{"compound": "ZrTi2Al2", "space_group": "No. 127", "method": "r²SCAN", "plasma frequency [eV]": 1.69, "rms Fermi velocity [×10⁵ m/s]": 1.63, "resistivity times mean free path [×10⁻¹⁶ Ω m²]": 29.8, "lowest plasma frequency [eV]": 1.43, "highest plasma frequency [eV]": 2.12, "resistivity times mean free path along best axis [×10⁻¹⁶ Ω m²]": 20.3}
{"compound": "Hf2Zr7", "space_group": "No. 189", "method": "r²SCAN", "plasma frequency [eV]": 2.84, "rms Fermi velocity [×10⁵ m/s]": 2.56, "resistivity times mean free path [×10⁻¹⁶ Ω m²]": 17.4, "lowest plasma frequency [eV]": 2.58, "highest plasma frequency [eV]": 2.96, "resistivity times mean free path along best axis [×10⁻¹⁶ Ω m²]": 15.8}
{"compound": "ErMnNi4", "space_group": "No. 216", "method": "r²SCAN", "plasma frequency [eV]": 3.68, "rms Fermi velocity [×10⁵ m/s]": 2.78, "resistivity times mean free path [×10⁻¹⁶ Ω m²]": 12.2, "spin polarisation of current [%]": -8}
{"compound": "Ni9CuAl2", "space_group": "No. 123", "method": "r²SCAN", "plasma frequency [eV]": 4.16, "rms Fermi velocity [×10⁵ m/s]": 3.34, "resistivity times mean free path [×10⁻¹⁶ Ω m²]": 11.8, "lowest plasma frequency [eV]": 3.66, "highest plasma frequency [eV]": 4.39, "resistivity times mean free path along best axis [×10⁻¹⁶ Ω m²]": 10.4}
{"compound": "Hg2GaCl", "space_group": "No. 11", "method": "r2SCAN+rVV10", "plasma frequency [eV]": 3.37, "rms Fermi velocity [×10⁵ m/s]": 10.0, "resistivity times mean free path [×10⁻¹⁶ Ω m²]": 45.3, "lowest plasma frequency [eV]": 0.89, "highest plasma frequency [eV]": 4.36, "resistivity times mean free path along best axis [×10⁻¹⁶ Ω m²]": 28.7}
{"compound": "La9Mg5Ni4", "space_group": "No. 123", "method": "r²SCAN", "plasma frequency [eV]": 2.09, "rms Fermi velocity [×10⁵ m/s]": 2.40, "resistivity times mean free path [×10⁻¹⁶ Ω m²]": 29.1, "lowest plasma frequency [eV]": 1.76, "highest plasma frequency [eV]": 2.62, "resistivity times mean free path along best axis [×10⁻¹⁶ Ω m²]": 19.5}
{"compound": "Ti5SiB2", "space_group": "No. 140", "method": "r²SCAN", "plasma frequency [eV]": 2.35, "rms Fermi velocity [×10⁵ m/s]": 2.09, "resistivity times mean free path [×10⁻¹⁶ Ω m²]": 20.9, "lowest plasma frequency [eV]": 2.35, "highest plasma frequency [eV]": 2.36, "resistivity times mean free path along best axis [×10⁻¹⁶ Ω m²]": 19.0}
{"compound": "Ta2GaC MAX phase", "space_group": "No. 194", "method": "r²SCAN", "plasma frequency [eV]": 4.98, "rms Fermi velocity [×10⁵ m/s]": 5.92, "resistivity times mean free path [×10⁻¹⁶ Ω m²]": 13.0, "lowest plasma frequency [eV]": 2.81, "highest plasma frequency [eV]": 5.76, "resistivity times mean free path along best axis [×10⁻¹⁶ Ω m²]": 9.94}
{"compound": "Y6AuTe2", "space_group": "No. 189", "method": "r2SCAN+rVV10", "plasma frequency [eV]": 2.32, "rms Fermi velocity [×10⁵ m/s]": 2.43, "resistivity times mean free path [×10⁻¹⁶ Ω m²]": 24.6, "lowest plasma frequency [eV]": 1.36, "highest plasma frequency [eV]": 3.52, "resistivity times mean free path along best axis [×10⁻¹⁶ Ω m²]": 11.0}
{"compound": "Y3As2", "space_group": "No. 164", "method": "r2SCAN+rVV10", "plasma frequency [eV]": 2.66, "rms Fermi velocity [×10⁵ m/s]": 4.15, "resistivity times mean free path [×10⁻¹⁶ Ω m²]": 29.6, "lowest plasma frequency [eV]": 1.29, "highest plasma frequency [eV]": 3.13, "resistivity times mean free path along best axis [×10⁻¹⁶ Ω m²]": 21.4}
{"compound": "Ba4Cu3Zn", "space_group": "No. 25", "method": "r²SCAN", "plasma frequency [eV]": 2.72, "rms Fermi velocity [×10⁵ m/s]": 3.77, "resistivity times mean free path [×10⁻¹⁶ Ω m²]": 27.1, "lowest plasma frequency [eV]": 2.37, "highest plasma frequency [eV]": 2.97, "resistivity times mean free path along best axis [×10⁻¹⁶ Ω m²]": 23.9}
{"compound": "La3SnSb", "space_group": "No. 65", "method": "r2SCAN+rVV10", "plasma frequency [eV]": 1.24, "rms Fermi velocity [×10⁵ m/s]": 2.48, "resistivity times mean free path [×10⁻¹⁶ Ω m²]": 87.0, "lowest plasma frequency [eV]": 1.00, "highest plasma frequency [eV]": 1.51, "resistivity times mean free path along best axis [×10⁻¹⁶ Ω m²]": 60.9}
{"compound": "TaSiSe", "space_group": "P4/nmm", "method": "r2SCAN+rVV10", "plasma frequency [eV]": 3.80, "rms Fermi velocity [×10⁵ m/s]": 5.17, "resistivity times mean free path [×10⁻¹⁶ Ω m²]": 18.6, "lowest plasma frequency [eV]": 1.80, "highest plasma frequency [eV]": 4.47, "resistivity times mean free path along best axis [×10⁻¹⁶ Ω m²]": 13.3}
{"compound": "Ba2GaSnS5", "space_group": "No. 36", "method": "r2SCAN+rVV10", "plasma frequency [eV]": 1.55, "rms Fermi velocity [×10⁵ m/s]": 2.70, "resistivity times mean free path [×10⁻¹⁶ Ω m²]": 61.1, "lowest plasma frequency [eV]": 1.13, "highest plasma frequency [eV]": 1.99, "resistivity times mean free path along best axis [×10⁻¹⁶ Ω m²]": 47.0}
{"compound": "RbPuAu2Sb2", "space_group": "No. 164", "method": "r2SCAN+rVV10", "plasma frequency [eV]": 0.31, "rms Fermi velocity [×10⁵ m/s]": 1.60, "resistivity times mean free path [×10⁻¹⁶ Ω m²]": 986, "lowest plasma frequency [eV]": 0.08, "highest plasma frequency [eV]": 0.37, "resistivity times mean free path along best axis [×10⁻¹⁶ Ω m²]": 684}
{"compound": "NbCrGe", "space_group": "P-62m", "method": "r²SCAN", "plasma frequency [eV]": 1.95, "rms Fermi velocity [×10⁵ m/s]": 1.61, "resistivity times mean free path [×10⁻¹⁶ Ω m²]": 27.6, "lowest plasma frequency [eV]": 1.62, "highest plasma frequency [eV]": 2.48, "resistivity times mean free path along best axis [×10⁻¹⁶ Ω m²]": 18.3}
{"compound": "YAlB4", "space_group": "No. 65", "method": "r²SCAN", "plasma frequency [eV]": 4.26, "rms Fermi velocity [×10⁵ m/s]": 7.93, "resistivity times mean free path [×10⁻¹⁶ Ω m²]": 22.8, "lowest plasma frequency [eV]": 3.05, "highest plasma frequency [eV]": 5.77, "resistivity times mean free path along best axis [×10⁻¹⁶ Ω m²]": 13.1}
{"compound": "SrCuAu4Zn2", "space_group": "No. 166", "method": "r²SCAN", "plasma frequency [eV]": 5.78, "rms Fermi velocity [×10⁵ m/s]": 9.34, "resistivity times mean free path [×10⁻¹⁶ Ω m²]": 14.3, "lowest plasma frequency [eV]": 3.09, "highest plasma frequency [eV]": 6.73, "resistivity times mean free path along best axis [×10⁻¹⁶ Ω m²]": 10.7}
{"compound": "NbCrPd6", "space_group": "No. 123", "method": "r²SCAN", "plasma frequency [eV]": 3.01, "rms Fermi velocity [×10⁵ m/s]": 3.69, "resistivity times mean free path [×10⁻¹⁶ Ω m²]": 21.7, "lowest plasma frequency [eV]": 2.14, "highest plasma frequency [eV]": 3.36, "resistivity times mean free path along best axis [×10⁻¹⁶ Ω m²]": 16.7}
{"compound": "La5Zn2Sn5", "space_group": "No. 12", "method": "r²SCAN", "plasma frequency [eV]": 1.85, "rms Fermi velocity [×10⁵ m/s]": 2.75, "resistivity times mean free path [×10⁻¹⁶ Ω m²]": 42.1, "lowest plasma frequency [eV]": 1.73, "highest plasma frequency [eV]": 1.93, "resistivity times mean free path along best axis [×10⁻¹⁶ Ω m²]": 39.6}
{"compound": "ScRh4Ge2", "space_group": "Pnma", "method": "r²SCAN", "plasma frequency [eV]": 2.07, "rms Fermi velocity [×10⁵ m/s]": 2.46, "resistivity times mean free path [×10⁻¹⁶ Ω m²]": 30.4, "lowest plasma frequency [eV]": 1.61, "highest plasma frequency [eV]": 2.71, "resistivity times mean free path along best axis [×10⁻¹⁶ Ω m²]": 18.3}
{"compound": "Ba2PtGa5", "space_group": "Cmcm", "method": "r²SCAN", "plasma frequency [eV]": 2.79, "rms Fermi velocity [×10⁵ m/s]": 5.12, "resistivity times mean free path [×10⁻¹⁶ Ω m²]": 34.5, "lowest plasma frequency [eV]": 1.92, "highest plasma frequency [eV]": 3.20, "resistivity times mean free path along best axis [×10⁻¹⁶ Ω m²]": 24.7}
{"compound": "Sc2Pd5Au5", "space_group": "No. 12", "method": "r²SCAN", "plasma frequency [eV]": 4.09, "rms Fermi velocity [×10⁵ m/s]": 5.93, "resistivity times mean free path [×10⁻¹⁶ Ω m²]": 19.2, "lowest plasma frequency [eV]": 3.50, "highest plasma frequency [eV]": 4.36, "resistivity times mean free path along best axis [×10⁻¹⁶ Ω m²]": 16.9}
{"compound": "Y2Cu4GaSi3", "space_group": "No. 115", "method": "r²SCAN", "plasma frequency [eV]": 4.97, "rms Fermi velocity [×10⁵ m/s]": 7.08, "resistivity times mean free path [×10⁻¹⁶ Ω m²]": 14.8, "lowest plasma frequency [eV]": 4.44, "highest plasma frequency [eV]": 5.22, "resistivity times mean free path along best axis [×10⁻¹⁶ Ω m²]": 13.5}
{"compound": "ZrNiZn2", "space_group": "F-43m", "method": "r²SCAN", "plasma frequency [eV]": 3.00, "rms Fermi velocity [×10⁵ m/s]": 3.63, "resistivity times mean free path [×10⁻¹⁶ Ω m²]": 21.4}
{"compound": "TaWMoMn", "space_group": "F-43m", "method": "r²SCAN", "plasma frequency [eV]": 3.28, "rms Fermi velocity [×10⁵ m/s]": 4.22, "resistivity times mean free path [×10⁻¹⁶ Ω m²]": 21.4}
{"compound": "AcPa9O20", "space_group": "P-1", "method": "r²SCAN", "plasma frequency [eV]": 0.23, "rms Fermi velocity [×10⁵ m/s]": 0.50, "resistivity times mean free path [×10⁻¹⁶ Ω m²]": 524, "lowest plasma frequency [eV]": 0.17, "highest plasma frequency [eV]": 0.27, "resistivity times mean free path along best axis [×10⁻¹⁶ Ω m²]": 391}
{"compound": "Zr3Cu2Al4", "space_group": "No. 12", "method": "r²SCAN", "plasma frequency [eV]": 3.41, "rms Fermi velocity [×10⁵ m/s]": 4.07, "resistivity times mean free path [×10⁻¹⁶ Ω m²]": 18.2, "lowest plasma frequency [eV]": 2.63, "highest plasma frequency [eV]": 4.47, "resistivity times mean free path along best axis [×10⁻¹⁶ Ω m²]": 12.3}
{"compound": "ZrPd2Bi", "space_group": "No. 123", "method": "r²SCAN", "plasma frequency [eV]": 4.92, "rms Fermi velocity [×10⁵ m/s]": 7.34, "resistivity times mean free path [×10⁻¹⁶ Ω m²]": 16.5, "lowest plasma frequency [eV]": 3.30, "highest plasma frequency [eV]": 5.56, "resistivity times mean free path along best axis [×10⁻¹⁶ Ω m²]": 13.7}
{"compound": "FeNi14Rh", "space_group": "Amm2", "method": "r²SCAN", "plasma frequency [eV]": 5.08, "rms Fermi velocity [×10⁵ m/s]": 3.28, "resistivity times mean free path [×10⁻¹⁶ Ω m²]": 8.84, "lowest plasma frequency [eV]": 4.67, "highest plasma frequency [eV]": 5.34, "resistivity times mean free path along best axis [×10⁻¹⁶ Ω m²]": 7.78}
{"compound": "Ba6Pd2S", "space_group": "No. 14", "method": "r²SCAN", "plasma frequency [eV]": 1.24, "rms Fermi velocity [×10⁵ m/s]": 1.95, "resistivity times mean free path [×10⁻¹⁶ Ω m²]": 65.9, "lowest plasma frequency [eV]": 1.13, "highest plasma frequency [eV]": 1.38, "resistivity times mean free path along best axis [×10⁻¹⁶ Ω m²]": 54.9}
{"compound": "VGa12Al6", "space_group": "No. 148", "method": "r²SCAN", "plasma frequency [eV]": 4.61, "rms Fermi velocity [×10⁵ m/s]": 6.49, "resistivity times mean free path [×10⁻¹⁶ Ω m²]": 16.0, "lowest plasma frequency [eV]": 4.58, "highest plasma frequency [eV]": 4.66, "resistivity times mean free path along best axis [×10⁻¹⁶ Ω m²]": 15.9}